At the hybrid DFT (HSE06) level, interstitial P in Ba3In2P4 (space group C2/c) shows a transition level ε(0/+1) measured from the VBM of 0.68 eV, a transition level ε(0/+1) measured down from the CBM of 1.14 eV, a transition level ε(−1/0) measured from the VBM of 0.69 eV and a transition level ε(−1/0) measured down from the CBM of 1.13 eV.

According to DFT (r2SCAN), Co$_{2}$Rh$_{7}$ (space group P$\bar{3}$1m, trigonal) has a net magnetic moment μ of 0.00 μ_B/atom.

At the r²SCAN+rVV10 level, ZnIn2TeS3 (space group P2/m) (at 600 K) shows a lattice contribution to the thermal conductivity of 2.0 W/mK, a lattice thermal conductivity without isotope scattering of 2.0 W/mK, a κ$_{ph}$ with boundary scattering for 100 nm grains of 1.4 W/mK, a phononic thermal diffusivity of 1.2 mm²/s, a volumetric heat capacity at constant volume of 1.60 MJ/(m³ K) and an anharmonic phonon linewidth as a percentage of phonon frequency (weighted by heat capacity) of 4.8.

At the DFT (r2SCAN) level, Nb$_{6}$CoRu$_{5}$ (space group C2/m, monoclinic) shows a mean atoms-in-molecules (AIM) basin volume for Nb of 13.5 Å³, a mean atoms-in-molecules (AIM) basin volume for Co of 14.1 Å³ and a mean atoms-in-molecules (AIM) basin volume for Ru of 18.4 Å³.

At the hybrid DFT (HSE06) level, the $\mathrm{Ge_{Y}}$–$\mathrm{Si_{Y}}$ pair in cubic yttrium(III) oxide (remark: the host may rearrange around Ge_Y–Si_Y(+4)) shows a total spin moment for q = +4 of 2 μ_B.

At the DFT (r2SCAN) level, the point defect $\mathrm{N_{C}}$ (next to 6 Ta) in ordered Ta$_{0.5}$Nb$_{0.5}$C (space group R$\bar{3}$m, rhombohedral) (6.25% N doping) shows a cell parameter a of 3.162 Å, a cell length c of 30.98 Å, a ⟨d⟩ from the doped site to its 6 NNs of 2.295 Å and a volume change per atom of -0.162 %.

At the DFT (r2SCAN) level, Ti$_{2}$P (space group P$\bar{6}$2m, hexagonal) shows a Ti–P nearest-neighbor distance of 2.42 Å.

At the r²SCAN+rVV10 shifted to the HSE06 gap level, ordered TlI$_{0.4}$Br$_{0.6}$ (space group C2/m, monoclinic) shows a calculated optical absorption onset relative to E$_{g}$ of 0.14 eV, a photon energy at which the direct absorption coefficient reaches 10 μm⁻¹ of 3.54 eV, an absorption coefficient at 589 nm from direct transitions of 0.00 per μm and an ideal solar cell efficiency for a 0.5 μm thick absorber with direct absorption only of 7.8 %.

At the r²SCAN+rVV10 level, melt-quenched amorphous silicon-tellurium-sulfur (46 at.% Si, 14 at.% Te and 40 at.% S) (remark: a learned potential made the glass) shows a specific heat capacity in the harmonic approximation at 100 K of 0.254 J/g·K, a specific heat capacity in the harmonic approximation at 150 K of 0.342 J/g·K, a specific heat capacity in the harmonic approximation at 200 K of 0.406 J/g·K, a specific heat capacity in the harmonic approximation at 250 K of 0.450 J/g·K, a specific heat capacity in the harmonic approximation at 300 K of 0.480 J/g·K and a specific heat capacity in the harmonic approximation at 400 K of 0.515 J/g·K.

At the DFT (r2SCAN) level, Mg$_{3}$IrZn$_{8}$ (space group R3m, rhombohedral) shows a ħω_p (intraband, unscreened) of 3.65 eV, a minimum Drude plasma frequency over polarization directions of 3.60 eV, a position of the lowest plasmon resonance of 13.74 eV, a plasmonic quality factor −ε$_{1}$/ε$_{2}$ at 633 nm of 0.05, a solar absorptivity of the opaque material of 37 % and a daylight transmittance of a 10 nm film of 12 %.

According to DFT (r2SCAN), Ca$_{2}$Rh$_{3}$Co (space group R$\bar{3}$m, rhombohedral) has a cell volume per atom of 17.2 Å³/atom.

At the r²SCAN+rVV10 level, C23H45N3O3 (space group P1) shows a mean atoms-in-molecules (AIM) charge on C of 0.26 e, a mean atoms-in-molecules (AIM) charge on H of 0.04 e, a mean atoms-in-molecules (AIM) charge on O of -1.28 e and a mean atoms-in-molecules (AIM) charge on N of -1.33 e.